Computed values

1. Ag2PdF7 in C2/c: r2SCAN meta-GGA hole effective mass at 5 degrees from the crystallographic c direction 3.4 m_0, hole effective mass along the b axis 17 m_0, m* of holes at 5° from the normal to (100) 27 m_0